DFT results

HSE run on Zn₂In₂O₅ in R3m, No. 160 finished: calculated band gap = 2.47 eV [experimental value: Zn2In2O5 (phase not stated): band gap 2.9 eV (3.6e+20 carriers per cm³)]
HSE run on NbIO6 in R-3 finished: calculated band gap = 3.20 eV
HSE run on manganese(IV) oxide in R3̄m, No. 166 finished: calculated band gap = 3.41 eV [experimental value: MnO2 (β): band gap 0.26 eV (thermal gap from intrinsic conduction, intrinsic conductivity vs temperature)]
r²SCAN run on Tc2GaAlGe2 in P4mm finished: calculated band gap = 0.34 eV
AM05 run on Ag₂TaAsO₆ in P1̄, No. 2 finished: calculated band gap = 1.65 eV
r²SCAN run on Y₆SnGe₂S₃ in C2/m, No. 12 finished: calculated band gap = 0.00 eV
rSCAN run on BaPtAl6 in P4/mmm finished: calculated band gap = 0.00 eV
HSE run on SiGe in Pmma, No. 51, at 1 GPa finished: calculated band gap = 0.93 eV [experimental value: Si0.5Ge0.5 (alloy, amorphous): optical gap 1.43 eV (film, hydrogenated a-Si,Ge:H, about 50 at.% Ge, magnetron sputtered, Tauc plot)]